Computed values

Q: What does r2SCAN+rVV10 give for BaB6 (space group Pm-3m, cubic)?
A: The net magnetic moment is 0.00 μB per formula unit.

Q: What does DFT (r2SCAN) give for defect chalcopyrite MnGa2Se4?
A: The net magnetic moment is 0.00 μB per formula unit.

Q: What does r2SCAN+rVV10 give for Na2LiBe3As3 (space group R3m, rhombohedral)?
A: The net magnetic moment is 0.00 μB per formula unit.

Q: What does hybrid DFT (HSE06) give for BaCu2O4 (space group I41/a, tetragonal)?
A: The net magnetic moment is 0.00 μB per formula unit.

Q: What does DFT (r2SCAN) give for Mn6Co3Sn7 (space group R-3m, rhombohedral)?
A: The net magnetic moment is 0.11 μB per formula unit.

Task: estimate the DFT (PBE) result for H4FeO2Cl2 (space group C2/m, monoclinic) (remark: other calculations of this phase find no net moment).
Answer: net magnetic moment 4.00 μB per formula unit

Task: estimate the DFT (PBE) result for Mn2Fe2Co5Sn (space group R-3m).
Answer: net magnetic moment 18.99 μB per formula unit

Q: What does WC give for Cs2NaFeF6 (space group Fm-3m) (remark: other calculations of this phase find no net moment)?
A: The net magnetic moment is 5.0 μB per formula unit.

Task: estimate the DFT (r2SCAN) result for PrW2Si2C (space group P4/mmm, tetragonal) (remark: 4f moments left out).
Answer: net magnetic moment 0.00 μB per formula unit

Q: What does DFT (r2SCAN) give for Ir6CdSn2B3 (space group P-62m, hexagonal)?
A: The net magnetic moment is 0.00 μB per formula unit.

Task: estimate the DFT (r2SCAN) result for KFeCr2Se4 (space group R-3m, rhombohedral).
Answer: net magnetic moment 3.00 μB per formula unit

Q: What does DFT (r2SCAN) give for FeIrNiGa (space group F-43m, cubic)?
A: The net magnetic moment is 3.99 μB per formula unit.

Q: What does PBE+D3(BJ) give for VSn2S3Se3 (space group P3m1, trigonal) (remark: another spin order may be lower)?
A: The net magnetic moment is 1.04 μB per formula unit.

Q: What does DFT (r2SCAN) give for Fe5Ni3 (space group Cmmm, orthorhombic)?
A: The net magnetic moment is 16.42 μB per formula unit.

Task: estimate the hybrid DFT (HSE06) result for MnCdAl2 (space group I4/mmm, tetragonal).
Answer: net magnetic moment 0.00 μB per formula unit

Task: estimate the DFT (r2SCAN) result for Np2NCl3 (space group C2/m, monoclinic).
Answer: net magnetic moment 0.00 μB per formula unit

Q: What does r2SCAN+rVV10 give for GaAlTe2 (space group I4/mcm, tetragonal)?
A: The net magnetic moment is 0.00 μB per formula unit.

Q: What does DFT (r2SCAN) give for ZrNb5C5 (space group C2/m, monoclinic)?
A: The net magnetic moment is 0.00 μB per formula unit.

Q: What does DFT (r2SCAN) give for Ta6AlBi (space group I4/mmm, tetragonal)?
A: The net magnetic moment is 0.00 μB per formula unit.

Q: What does TPSS give for Sr2RuSnO6 (space group I4/m, tetragonal) (remark: another spin order may be lower)?
A: The net magnetic moment is 2.0 μB per formula unit.

Q: What does r2SCAN+rVV10 give for ZnThN2 (space group Cmc21, orthorhombic)?
A: The net magnetic moment is 0.00 μB per formula unit.

Task: estimate the revTPSS result for YbAgGe (space group P-62m, hexagonal).
Answer: net magnetic moment 0.00 μB per formula unit

Q: What does DFT (r2SCAN) give for TaS (space group P-6m2, hexagonal)?
A: The net magnetic moment is 0.00 μB per formula unit.

Q: What does DFT (PBE) give for MnNiS2 (space group R-3m, rhombohedral) (remark: doubtful)?
A: The net magnetic moment is 3.02 μB per formula unit.